Simulation summary

Within B3LYP, magnesium metaborate (MgB<sub>2</sub>O<sub>4</sub>) (I4/m) is found to have a unit-cell volume (14 atoms) of 141.1 Å³. Within PET-OMAD-S (machine-learned potential), InGa2AlP3Sb (Cm) is found to have a unit-cell volume of 374.3 Å³ and a number of formula units Z of 2. Hf<sub>4</sub>Mo (Fmmm) was studied in hybrid DFT (HSE06), where its unit-cell volume (Z = 4) equals 420.6 Å³. Hf<sub>2</sub>CSi (R-3m) was studied in optB88-vdW, where its unit-cell volume (hexagonal axes) equals 187.7 Å³ and its number of atoms in the cell equals 12.